Calculated properties

[PBEsol] Sc3Hf2TiIr6 (Cmmm): unit-cell volume (Z = 2) = 391.0 Å³, volume per atom = 16.29 Å³
[SCAN] CuAlTe2 (I-42d): unit cell volume = 432.8 Å³, number of formula units Z = 4
[PBEsol] Hf2VTiN4 (Cmmm): volume of the conventional unit cell = 166.6 Å³, number of atoms in the cell = 16
[PBEsol] V2Ta3 (R-3m): cell volume (hexagonal axes) = 237.4 Å³, number of formula units Z = 3
[MACE-MPA-0 (a learned potential that was trained on PBE), at its own relaxed structure and not DFT's] B2 HfRu (Pm-3m): conventional cell volume = 34.14 Å³, number of atoms in the cell = 2, volume per atom = 17.07 Å³
[r2SCAN+D4] Bi4SeS5 (Pm): volume of the conventional unit cell = 268.8 Å³, number of formula units Z = 1
[r2SCAN] Ca2TaTe4 (P2/m): unit cell volume = 1774 Å³, number of atoms in the cell = 56
[r2SCAN] ordered PbSe0.5Te0.5 (P-3m1): cell volume = 317.0 Å³, number of atoms in the cell = 8
[PBEsol] MgSnSbAs (Cc): conventional cell volume (Z = 4) = 492.6 Å³, volume per atom = 30.79 Å³
[PBE] Fe3Sb (P63/mmc): unit-cell volume (Z = 2) = 114.2 Å³, volume per atom = 14.27 Å³
[r2SCAN] Ag2MnSiS4 (I-42m): unit cell volume = 342.6 Å³, number of formula units Z = 2
[r2SCAN+U] Nb3V2O6 (P63/mcm): conventional cell volume = 244.2 Å³, number of atoms in the cell = 22, volume per atom = 11.10 Å³
[PBEsol] La2GaAlO6 (R-3): conventional cell volume (hexagonal axes) = 337.1 Å³, number of atoms in the cell = 30, volume per atom = 11.24 Å³
[PBE] ZrHf2TiO8 (Pm): cell volume = 237.7 Å³, number of formula units Z = 1
[r2SCAN+rVV10] ScGa2As2Te2 (P-3m1): unit cell volume (Z = 1) = 191.4 Å³
[r2SCAN] RbAgAlF6 (Imma): cell volume = 526.7 Å³, number of atoms in the cell = 36, volume per atom = 14.63 Å³